DFT results

- In2GaAs2Bi (space group No. 8): r2SCAN unit-cell volume (12 atoms) 352.9 Å³, volume per atom 29.41 Å³
- In5P3As2 (space group C2): MACE-MPA-0 (machine-learned potential) cell volume 554.8 Å³, number of formula units Z 2
- delafossite YCuO2 (space group No. 166): r2SCAN+U unit cell volume (hexagonal axes) 184.2 Å³, number of formula units Z 3
- NbSn3SSe7 (space group P3m1): r2SCAN+D3(BJ) unit-cell volume (Z = 1) 297.2 Å³